DFT results

Calculations on AgCuZnGaSe4 [No. 82] with r²SCAN+rVV10 yield a contrast of the reflectance between polarisations at 1064 nm of 41 points.